Simulation summary

Ni3Zn4 (P63/m) was studied in r²SCAN, where its bandwidth of hyperbolic dispersion equals 0.00 eV and its average interband dielectric loss factor ε″ over the 800–2500 nm band equals 40.

Within r2SCAN+rVV10, Fr2CuMnS4 (#70) is found to have a site-resolved magnetic moment (Cu) of -0.09 Bohr magnetons, a site-resolved magnetic moment (Mn) of 2.10 Bohr magnetons and a site-resolved magnetic moment (S) of -0.04 Bohr magnetons.

Within r2SCAN+U, FrMnAlF6 (Imma) is found to have a convex hull distance ΔE_hull of 0.0 meV/atom, a volumetric mass density of 5.01 g/cm^3 and a heat of formation with spin-orbit effects included of -3.448 eV/atom.

EuZrS3 (#62) (600 K) was studied in r²SCAN, where its median mean free path of heat-carrying phonons equals 3.5 nm, its thermal-conductivity-weighted median phonon group velocity equals 2.4 km/s and its κ-weighted median phonon relaxation time equals 2.5 ps.